DFT results

Q: What does HSE06 give for Ac2TiN3H (Immm, no. 71)?
A: The computed direct gap Eg^dir is 0.86 eV, the computed Eg (with SOC) is 0.85 eV and the computed direct band gap with SOC is 0.85 eV.

Q: What does HSE06 give for TlZn2RhSe4 (P-3m1)?
A: The computed direct gap Eg^dir is 1.98 eV, the computed Eg (with SOC) is 1.12 eV, the D_calc is 6.77 g/cm^3 and the signed distance to the hull of all other phases (positive above) is 34 meV per atom.